DFT results

1. Cs2CdTiO4 [I-4]: DFT-LDA volume 19.2 A^3/atom
2. Mo1 Rh9 Ti2 [P4/mmm]: DFT (r2SCAN) maximum ρλ over the transport axes 12.7 ×10⁻¹⁶ Ω m²
3. Ca5 Ge8 Ni17 [Amm2]: DFT (r2SCAN) Ca 3d partial density of states at the Fermi level per eV per Ca atom 0.22, Ni 3d partial density of states at the Fermi level per eV per Ni atom 0.57, Ge 4s partial density of states at the Fermi level per eV per Ge atom 0.029, Ge 4p partial density of states at the Fermi level per eV per Ge atom 0.41
4. Ag1 Al3 Ca1 [I4mm]: DFT (r2SCAN) spectral width of the hyperbolic regime 0.00 eV, absorptive part ε2 of the interband dielectric function averaged from 800 to 2500 nm 20